Calculated properties

Sn8Ti13N7 (No. 166)
functional: r²SCAN, harmonic
ratio of the lowest phonon gap's upper edge to its lower (1 if there is no gap) by r2SCAN: 1.48
zero-point energy by r2SCAN: 49.3 meV per atom
vibrational entropy at 298 K by r2SCAN: 708 J/(mol K)

ZrLuBa2HO5 (No. 51)
functional: r²SCAN, harmonic
ratio of the lowest phonon gap's upper edge to its lower (1 if there is no gap) by r2SCAN: 1.07
zero-point energy by r2SCAN: 60.2 meV per atom
vibrational entropy at 298 K by r2SCAN: 257 J/(mol K)

Cd2Ca6As2S5 (No. 166)
functional: r²SCAN, harmonic
ratio of the lowest phonon gap's upper edge to its lower (1 if there is no gap) by r2SCAN: 1
zero-point energy by r2SCAN: 31.8 meV per atom
vibrational entropy at 298 K by r2SCAN: 488 J/(mol K)

Sr2C12HF (No. 187), element: Sr
functional: r²SCAN, harmonic
ratio of the lowest phonon gap's upper edge to its lower (1 if there is no gap) by r2SCAN: 1
zero-point energy by r2SCAN: 136.5 meV per atom
vibrational entropy at 298 K by r2SCAN: 189 J/(mol K)
mean frequency of Sr's vibrations by r2SCAN: 100 cm⁻¹
mean force constant of Sr by r2SCAN: 64 N/m
root-mean-square displacement of Sr along one axis at 0 K by r2SCAN: 0.0468 Å

BNSe (No. 4)
functional: r²SCAN+rVV10, harmonic
ratio of the lowest phonon gap's upper edge to its lower (1 if there is no gap) by r2SCAN: 1.01
zero-point energy by r2SCAN: 112.2 meV per atom
vibrational entropy at 298 K by r2SCAN: 57.0 J/(mol K)

NbO5P (No. 85)
functional: r²SCAN, harmonic
ratio of the lowest phonon gap's upper edge to its lower (1 if there is no gap) by r2SCAN: 1.12
zero-point energy by r2SCAN: 91.4 meV per atom
vibrational entropy at 298 K by r2SCAN: 109.9 J/(mol K)

ZnKAs (No. 129)
functional: r²SCAN+rVV10, harmonic
ratio of the lowest phonon gap's upper edge to its lower (1 if there is no gap) by r2SCAN: 1
zero-point energy by r2SCAN: 24.4 meV per atom
vibrational entropy at 298 K by r2SCAN: 115.2 J/(mol K)

GdBaCl5 (No. 15)
functional: harmonic phonons (r²SCAN, with PBEsol's Born charges)
ratio of the lowest phonon gap's upper edge to its lower (1 if there is no gap) by r2SCAN: 1
zero-point energy by r2SCAN: 26.3 meV per atom
vibrational entropy at 298 K by r2SCAN: 267.4 J/(mol K)
harmonic heat capacity at 298 K by r2SCAN: 166.6 J/(mol K)

NiPrC2 (No. 38), element: Ni
functional: r²SCAN, harmonic
ratio of the lowest phonon gap's upper edge to its lower (1 if there is no gap) by r2SCAN: 1.02
zero-point energy by r2SCAN: 69.3 meV per atom
vibrational entropy at 298 K by r2SCAN: 87.2 J/(mol K)
mean frequency of Ni's vibrations by r2SCAN: 218 cm⁻¹
mean force constant of Ni by r2SCAN: 196 N/m
root-mean-square displacement of Ni along one axis at 0 K by r2SCAN: 0.0392 Å

Y3Zr2N4 (C2/m)
functional: r²SCAN, harmonic
ratio of the lowest phonon gap's upper edge to its lower (1 if there is no gap) by r2SCAN: 1.23
zero-point energy by r2SCAN: 54.5 meV per atom
vibrational entropy at 298 K by r2SCAN: 193.5 J/(mol K)

In2BiAs (I-42d)
functional: r²SCAN+rVV10, harmonic
ratio of the lowest phonon gap's upper edge to its lower (1 if there is no gap) by r2SCAN: 1.2
zero-point energy by r2SCAN: 22.1 meV per atom
vibrational entropy at 298 K by r2SCAN: 177.6 J/(mol K)

FeSi (No. 221)
functional: r²SCAN, harmonic
ratio of the lowest phonon gap's upper edge to its lower (1 if there is no gap) by r2SCAN: 1
zero-point energy by r2SCAN: 58.2 meV per atom
vibrational entropy at 298 K by r2SCAN: 36.2 J/(mol K)
observed: FeSi (P213): standard entropy = 11 cal/(mol K) (298 K)